BiSbS₃ (space group Pnma), random solid solution | hybrid DFT (HSE06) | computed E_g (with SOC) 1.61 eV | computed bowing parameter b of the energy gap 0.18 eV | bowing parameter b (with SOC) 0.49 eV